Calculated properties

HSE gives TaAlSrBaO$_{6}$ (F-43m) a theoretical VBM–CBM gap of 5.20 eV. r²SCAN gives UCm$_{2}$N$_{4}$ (Pbam) a U 6d orbital occupancy per atom of 1.9, a barycentre of the filled part of the U 6d band referenced to the valence band edge E$_{v}$ of -3.07 eV, a U 5f orbital occupancy per atom of 2.6, a barycentre of the filled part of the U 5f band referenced to the valence band edge E$_{v}$ of -1.48 eV, a Cm 6d orbital occupancy per atom of 1.5 and an occupied Cm 6d band center relative to the VBM of -2.55 eV. r²SCAN predicts that double perovskite YSr$_{2}$SbO$_{6}$ has a theoretical VBM–CBM gap of 4.79 eV. SevenNet-0+D3(BJ) (machine-learned potential) predicts that ordered In$_{0.1}$Ga$_{0.5}$Al$_{0.4}$P$_{0.6}$Sb$_{0.4}$ (C2) has an isotropic aggregate V$_{P}$ of 4.703 km s⁻¹, an isotropic aggregate V$_{S}$ of 2.276 km s⁻¹ and a θ$_{D}$ from elastic constants of 265.5 K. HSE gives Zr-site Ga (GaZr) in Zr–O glass (33.3 at.% Zr and 66.7 at.% O) (mean across sites) (remark: this method failed its lab check; a learned potential made the glass) a (-/3-) transition level above the valence band of 4.57 eV and a (-/3-) transition level below the conduction band of 0.64 eV. HSE06 with spin–orbit coupling gives electrons as charge carriers in Ta$_{2}$Sr$_{3}$O$_{8}$ (C2/c) a (PF/τ)_max (300 K) of 8.9 ×10¹⁰ W/(m K² s), a (PF/τ)_max (600 K) of 13 ×10¹⁰ W/(m K² s) and a (PF/τ)_max (900 K) of 14 ×10¹⁰ W/(m K² s). r2SCAN+rVV10 gives P63/mcm Ti5Si3(10-11) on R-3m NaInSe2(01-12) a minimum interfacial distance of 2.44 Å and an interfacial dipole energy of -1.47 eV. r²SCAN gives Pd$_{3}$As$_{2}$O$_{8}$ (P-1) a G-modulus of 26.3 GPa, an elastic modulus (E) of 66.6 GPa, a ν of 0.27, a density of 5.36 g/cm³, a B of 27.8 GPa and an A^U of 9.4. r²SCAN gives MgCo2BiO6 (R3) (at 16 GPa) a lattice parameter a of 5.098 Å, a c of 12.46 Å, a density of 7.946 g/cm³, an average distance from each atom to its closest neighbor of 1.908 Å, a shortest bond length from Bi to its first coordination sphere of 2.157 Å and a maximum distance from Bi to its first-shell neighbors of 2.333 Å. r²SCAN gives Ru$_{2}$MgO$_{6}$ (P4$_{2}$/mnm) (temperature: 300 K) a frequency at 50% cumulative lattice thermal conductivity of 85 cm⁻¹ and a frequency at 90% cumulative lattice thermal conductivity of 204 cm⁻¹. HSE predicts that Tl$_{3}$ClBr$_{2}$ (Immm) has a theoretical VBM–CBM gap of 2.94 eV. r²SCAN gives AlCo$_{5}$Zr$_{2}$B$_{2}$ (P4/mbm) a G-modulus of 120 GPa and an elastic modulus (E) of 300 GPa.